Calculated properties

BaSnS2 (P21/c), at 300 K by r2SCAN+rVV10 -> median speed of the phonons responsible for heat conduction along the hardest heat-flow direction 0.95 km/s, median relaxation time of heat-carrying phonons along the lowest-κ direction 9.4 ps
Bi2Se3 (bismuth selenide) (P21/m), at 300 K by r2SCAN+rVV10 -> median speed of the phonons responsible for heat conduction along the hardest heat-flow direction 0.83 km/s, median relaxation time of heat-carrying phonons along the lowest-κ direction 31 ps
ZnSeO3 (zinc selenite) (P21/c), at 300 K by r2SCAN -> median group velocity of heat-carrying phonons along the direction of highest thermal conductivity 1.8 km/s, median lifetime of phonons carrying heat along the best-conducting direction 9.1 ps
Li2ZrN2 (lithium zirconium nitride) (P-3m1), at 300 K by r2SCAN -> median speed of the phonons responsible for heat conduction along the hardest heat-flow direction 3.2 km/s, median relaxation time of heat-carrying phonons along the lowest-κ direction 11 ps
Ca2P2Zn (Cmc21), at 300 K by r2SCAN -> median speed of the phonons responsible for heat conduction along the hardest heat-flow direction 2.5 km/s, median relaxation time of heat-carrying phonons along the lowest-κ direction 12 ps
Se2TeY2 (Immm), at 300 K by r2SCAN+rVV10 -> median speed of the phonons responsible for heat conduction along the hardest heat-flow direction 1.5 km/s, median relaxation time of heat-carrying phonons along the lowest-κ direction 16 ps
PdBr2 (C2/c), at 300 K by r2SCAN+rVV10 -> median speed of the phonons responsible for heat conduction along the hardest heat-flow direction 0.89 km/s, median relaxation time of heat-carrying phonons along the lowest-κ direction 11 ps
AuTe2Y (R3m), at 300 K by r2SCAN+rVV10 -> median speed of the phonons responsible for heat conduction along the hardest heat-flow direction 0.93 km/s, median relaxation time of heat-carrying phonons along the lowest-κ direction 100 ps
Ho2O2(SO4) (holmium oxysulfate) (C2/c), at 600 K by r2SCAN -> median speed of the phonons responsible for heat conduction along the hardest heat-flow direction 1.6 km/s, median relaxation time of heat-carrying phonons along the lowest-κ direction 3.0 ps
MgB2O4 (magnesium metaborate) (C2/c), at 600 K by r2SCAN -> median speed of the phonons responsible for heat conduction along the hardest heat-flow direction 3.4 km/s, median relaxation time of heat-carrying phonons along the lowest-κ direction 2.4 ps
M'-lutetium tantalate (P2/c), at 300 K by r2SCAN -> median group velocity of heat-carrying phonons along the direction of highest thermal conductivity 1.9 km/s, median lifetime of phonons carrying heat along the best-conducting direction 5.9 ps
InSSeY (R3m), at 300 K by r2SCAN+rVV10 -> median speed of the phonons responsible for heat conduction along the hardest heat-flow direction 1.1 km/s, median relaxation time of heat-carrying phonons along the lowest-κ direction 6.7 ps
AsPO5 (P212121), at 600 K by r2SCAN -> median speed of the phonons responsible for heat conduction along the hardest heat-flow direction 2.5 km/s, median relaxation time of heat-carrying phonons along the lowest-κ direction 3.0 ps
PtSSe (P21/m), at 300 K by r2SCAN+rVV10 -> median speed of the phonons responsible for heat conduction along the hardest heat-flow direction 0.64 km/s, median relaxation time of heat-carrying phonons along the lowest-κ direction 48 ps
CuO7S2 (P-1), at 300 K by r2SCAN -> median speed of the phonons responsible for heat conduction along the hardest heat-flow direction 1.5 km/s, median relaxation time of heat-carrying phonons along the lowest-κ direction 3.8 ps
O11Tb2Te4 (C2/c), at 300 K by r2SCAN -> median group velocity of heat-carrying phonons along the direction of highest thermal conductivity 2.0 km/s, median lifetime of phonons carrying heat along the best-conducting direction 12 ps
C3Ca2MgO9 (P31c), at 300 K by r2SCAN -> median v_g of heat-carrying phonons 2.8 km/s
KO2RbTl2 (Cm), at 300 K by r2SCAN -> median group velocity of heat-carrying phonons along the direction of highest thermal conductivity 1.1 km/s, median lifetime of phonons carrying heat along the best-conducting direction 7.7 ps
O3PdSr (Cmcm), at 600 K by r2SCAN -> median group velocity of heat-carrying phonons along the direction of highest thermal conductivity 2.6 km/s, median lifetime of phonons carrying heat along the best-conducting direction 4.6 ps
GeHK (P21/m), at 300 K by r2SCAN+rVV10 -> median speed of the phonons responsible for heat conduction along the hardest heat-flow direction 1.3 km/s, median relaxation time of heat-carrying phonons along the lowest-κ direction 9.1 ps
Au2Nb (P6/mmm), at 300 K by r2SCAN (remark: These force constants put the top of the spectrum at 198 cm⁻¹, where frozen waves give 189, so the fit is doubtful) -> median group velocity of heat-carrying phonons along the direction of highest thermal conductivity 2.5 km/s, median lifetime of phonons carrying heat along the best-conducting direction 7.1 ps
NbSe3 (niobium triselenide) (P21/m), at 300 K by r2SCAN+rVV10 -> median speed of the phonons responsible for heat conduction along the hardest heat-flow direction 1.2 km/s, median relaxation time of heat-carrying phonons along the lowest-κ direction 64 ps
Cl2LaO2U (P4mm), at 300 K by r2SCAN+U -> median speed of the phonons responsible for heat conduction along the hardest heat-flow direction 1.6 km/s, median relaxation time of heat-carrying phonons along the lowest-κ direction 11 ps
BaFe2O8P2 (P1), at 600 K by r2SCAN+U -> median speed of the phonons responsible for heat conduction along the hardest heat-flow direction 1.8 km/s, median relaxation time of heat-carrying phonons along the lowest-κ direction 3.2 ps